Crystal & Space group & Theory & Effective mass of electrons at an angle of 12° to the normal of the ab plane [mₑ] & Electron effective mass along [010] [mₑ] & Effective mass of electrons at an angle of 12° to the crystallographic a axis [mₑ] \\
\hline
Rb$_2$Pb$_2$Te$_2$Se & C2/m, no. 12 & r2SCAN+rVV10 & 0.31 & 0.98 & 1.6 \\